DFT results

Task: estimate the r²SCAN result for a neutral Si vacancy in ErSi (Cmcm) (Si-rich).
Answer: formation energy of the unrelaxed defect 2.79 eV

Q: What does r²SCAN give for neutral V_Sn (next to 4 Si) in Sn2Ge3Si7 (Cm) (36 atoms per supercell)?
A: The calculated E_LUMO − E_HOMO is 0.000 eV.

Task: estimate the HSE06 result for the Mg 2p3/2 core level of LiNbO3-type MgTiO3 (R3c).
Answer: core-level-to-VBM binding energy difference 46.35 eV

Task: estimate the r2SCAN+rVV10 result for C7H6CuIN4 (C2).
Answer: bulk-to-shear modulus ratio 2.40, longitudinal wave speed cL 3.28 km s⁻¹, S-wave velocity VS 1.70 km s⁻¹, average speed of sound 1.90 km s⁻¹, Debye temperature 248 K and κL,min 0.71 W/(m K)

Q: What does G0W0@r2SCAN give for AlSiP3 (Pnma)?
A: The quasi-particle gap from single-shot GW is 0.97 eV.

Q: What does r²SCAN give for AlTi3N2 MAX phase?
A: The average Bader volume per Al atom is 20.6 Å^3, the average Bader volume per Ti atom is 9.4 Å^3 and the average Bader volume per N atom is 11.2 Å^3.

Task: estimate the r2SCAN+rVV10 result for AuGeTe (Pmn21).
Answer: unscreened plasma frequency along a 5.02 eV, Drude plasma frequency for E ∥ b 1.40 eV, ħω_p,c 3.76 eV and largest principal plasma frequency 5.02 eV

Q: What does r²SCAN give for an isolated Ag solute atom in Sr3Al2Ge2 (Immm) (remark: it replaces Al; with a chemical potential of -0.41 eV for the replaced atom)?
A: The solution enthalpy referenced to the pure solute element is -0.09 eV.